Within r2SCAN meta-GGA, a W3TiC4(10-11) slab [R-3m, no. 166] is found to have a surface energy of 3.2 J/m2.
Within r2SCAN meta-GGA, In3Sc12Y [P4/mmm, no. 123] is found to have a density of 4.18 g/cm³.
Within r2SCAN with HSE06 band edges, Eu at the Ca position (EuCa) in Hf4CaSr3O12 [Pm, no. 6] (under the most favorable growth conditions for the defect) (remark: Its formation energy is below zero at every Fermi level, so either the crystal takes up this defect in bulk, or a competing phase that would limit it isn't listed) is found to have a formation energy with Fermi level in mid gap of -0.27 eV.
Within r2SCAN meta-GGA, Ga on Al's site next to interstitial Cu in alpha-Al2O3 [R-3c] (remark: the host may rearrange around Ga_Al–Cu_i(-1)) is found to have a metastable transition level above valence band (0/-1) of 5.55 eV.
AuAgAs2Te2 [C2, no. 5] was studied in r2SCAN+rVV10, where its volume equals 26 Å³/atom.
Within r2SCAN meta-GGA, MgV2Ru3 [P4/mmm] is found to have an electrons per atom (filled shells, V 3d) of 3.8, a band centre from the Fermi level (filled shells, V 3d) of -3.05 eV, an electrons per atom (filled shells, Ru 4d) of 7.4 and a band centre from the Fermi level (filled shells, Ru 4d) of -3.14 eV.
Within r2SCAN + SOC, holes in 3R-MoSe2 [R3m] (remark: The undoped crystal's own electrons and holes change the coefficient by 10 μV/K or more up to 10¹⁸ per cm³ at 900 K, and the second set's often at heavier doping and lower temperature too. Those values hang on the gap, and on giving electrons and holes the same relaxation time. r2SCAN usually makes a gap too narrow. HSE06 gives these bands a gap of 1.37 eV) is found to have a highest power factor over relaxation time (300 K) of 5.5 ×10¹⁰ W/(m K² s), a highest power factor over relaxation time (600 K) of 19 ×10¹⁰ W/(m K² s) and a highest power factor over relaxation time (900 K) of 36 ×10¹⁰ W/(m K² s).
O vacancy in Ba3(VO)2(PO4)4 [P-1] (site 2i at 0.47 0.02 0.19) was studied in r2SCAN with HSE06 band edges (remark: further charges may be stable), where its unpaired electrons (charge +2) equals 0.00 and its unpaired electrons (charge +1) equals 1.
Within r2SCAN+U, vanadium(IV) carbonate [C2/c, no. 15] is found to have a Curie Weiss temperature of 20 K.
CaCu5-type Cu5Eu was studied in r2SCAN meta-GGA, where its plasma frequency equals 4.89 eV, its rms Fermi velocity equals 5.28 ×10⁵ m/s, its resistivity times mean free path equals 12.2 ×10⁻¹⁶ Ω m², its lowest plasma frequency equals 3.81 eV, its highest plasma frequency equals 6.54 eV and its resistivity times mean free path along best axis equals 7.38 ×10⁻¹⁶ Ω m².
Within r2SCAN+U, CoZnCuF6 [C2/c, no. 15] (temp. 300 K) is found to have a frequency below which heat is carried in 100 nm grains (50%) of 71 cm-1 and a frequency below which heat is carried in 100 nm grains (90%) of 204 cm-1.
Within DFT (PBEsol), a neutral vacancy on the As sublattice (VAs) (site 1 of 6) in In2BAs3 [P3m1, no. 156] (relative to the pure elements, supercell of 48 atoms) is found to have a formation energy of 1.5 eV.